First-principles data

When BaMg7Al5 (Imm2) is calculated with r2SCAN meta-GGA, the principal component of the electric field gradient at the barium site is -1.65 ×10²¹ V/m², the η of the EFG at Ba is 0.91, the absolute value of eQV_zz/h at the barium nucleus is 9.43 MHz and the highest nuclear quadrupole resonance frequency of barium is 5.32 MHz.
When Au3GeBi (Imma) is calculated with r2SCAN meta-GGA, the principal component of the electric field gradient at the germanium site is -4.05 ×10²¹ V/m², the η of the EFG at Ge is 0.33, the absolute value of eQV_zz/h at the germanium nucleus is 19.2 MHz, the highest nuclear quadrupole resonance frequency of germanium is 3.17 MHz, the principal component of the electric field gradient at the bismuth site is -3.66 ×10²¹ V/m² and the η of the EFG at Bi is 0.27.
When MgNi2F6 (P-31m) is calculated with r²SCAN+U, the principal component of the electric field gradient at the magnesium site is 0.11 ×10²¹ V/m², the η of the EFG at Mg is 0.00, the absolute value of eQV_zz/h at the magnesium nucleus is 0.527 MHz, the highest nuclear quadrupole resonance frequency of magnesium is 0.158 MHz, the principal component of the electric field gradient at the nickel site is 0.177 ×10²¹ V/m² and the η of the EFG at Ni is 0.00.
We ran r2SCAN meta-GGA on NiRh3Ir (P-1) and found that its principal component of the electric field gradient at the nickel site is 0.88 ×10²¹ V/m², its η of the EFG at Ni is 0.24, its absolute value of eQV_zz/h at the nickel nucleus is 3.45 MHz and its highest nuclear quadrupole resonance frequency of nickel is 1.74 MHz.